Task: estimate the r²SCAN result for Ba<sub>2</sub>EuSbO<sub>6</sub> (space group R-3).
Answer: cell volume (hexagonal axes) 462.0 Å³, number of formula units Z 3 and volume per atom 15.40 Å³

Task: estimate the SCAN+rVV10 result for Li<sub>2</sub>AuI (space group Fm-3m).
Answer: unit-cell volume (Z = 4) 340.5 Å³ and volume per atom 21.28 Å³

Task: estimate the SevenNet-0 (machine-learned potential) result for MoZr<sub>4</sub>N<sub>5</sub> (space group Immm).
Answer: unit-cell volume (20 atoms) 237.7 Å³

Q: What does r2SCAN+rVV10 give for In<sub>3</sub>PS<sub>3</sub> (space group Cm)?
A: The unit cell volume (Z = 2) is 367.8 Å³.

Q: What does PET-OMat-S (machine-learned potential) give for MnFePt (space group P3m1)?
A: The volume of the unit cell is 41.86 Å³ and the number of atoms in the cell is 3.

Q: What does r²SCAN give for NbRuRhPt (space group Pmmm)?
A: The cell volume is 59.04 Å³ and the number of formula units Z is 1.

Task: estimate the r²SCAN result for Pb<sub>5</sub>SSe<sub>2</sub>Te<sub>2</sub> (space group I4mm).
Answer: volume of the unit cell 631.7 Å³ and number of formula units Z 2

Task: estimate the PBEsol result for HfTi<sub>2</sub>Ga<sub>3</sub> (space group P-3m1).
Answer: cell volume V 98.03 Å³ and number of formula units Z 1

Q: What does MEAM (force field) give for MnCoNi<sub>2</sub> (space group Pmmm)?
A: The volume of the conventional unit cell (4 atoms) is 45.27 Å³ and the volume per atom is 11.32 Å³.

Q: What does r²SCAN give for Pd<sub>4</sub>PtAg (space group Fddd)?
A: The unit cell volume is 735.8 Å³ and the number of atoms in the cell is 48.

Q: What does r²SCAN give for CoGeN2 (space group Pna21)?
A: The unit cell volume is 179.0 Å³ and the number of formula units Z is 4.

Task: estimate the WC result for cubic ZnTe.
Answer: unit-cell volume (Z = 4) 222.3 Å³

Task: estimate the PET-OMat-S (machine-learned potential) result for Sn<sub>3</sub>Si<sub>4</sub>C<sub>5</sub>Ge<sub>2</sub> (space group Cm).
Answer: volume of the conventional unit cell (28 atoms) 439.6 Å³

Q: What does r2SCAN+rVV10 give for Pt<sub>3</sub>PdSi<sub>2</sub> (space group Cm)?
A: The cell volume (Z = 2) is 182.8 Å³.

Q: What does r2SCAN+rVV10 give for Mg<sub>3</sub>PoSe<sub>2</sub> (space group P6<sub>3</sub>/mmc)?
A: The unit cell volume is 274.7 Å³ and the number of atoms in the cell is 12.

Task: estimate the MACE-MPA-0 (machine-learned potential) result for ordered Ta<sub>0.5</sub>Nb<sub>0.5</sub>Ni (space group Imma).
Answer: cell volume V (16 atoms) 232.6 Å³

Task: estimate the r²SCAN result for Ti2NbAu2B4 (space group P21/m).
Answer: cell volume 211.5 Å³, number of formula units Z 2 and volume per atom 11.75 Å³

Task: estimate the PBE result for Cd3ZnS4 (space group Pmm2).
Answer: volume of the conventional unit cell (8 atoms) 195.4 Å³

Task: estimate the rev-vdW-DF2 result for BaCu<sub>2</sub>GeSe<sub>4</sub> (space group I222).
Answer: volume of the unit cell 423.6 Å³, number of formula units Z 2 and volume per atom 26.47 Å³

Task: estimate the vdW-DF-C09 result for TiWO4 (space group I-4m2).
Answer: unit cell volume (12 atoms) 129.7 Å³ and volume per atom 10.81 Å³

Task: estimate the r²SCAN result for Lu<sub>2</sub>Cu<sub>7</sub> (space group C2/m).
Answer: unit cell volume (Z = 2) 260.3 Å³

Task: estimate the PBE result for InNaO (space group P4/mmm).
Answer: cell volume (3 atoms) 53.62 Å³ and volume per atom 17.87 Å³

Task: estimate the r²SCAN result for Ta4GaSiN2 (space group P-6m2).
Answer: volume of the unit cell (8 atoms) 107.3 Å³

Task: estimate the PBEsol result for Ta<sub>2</sub>WGe<sub>3</sub> (space group Cmcm).
Answer: unit cell volume 407.0 Å³ and number of formula units Z 4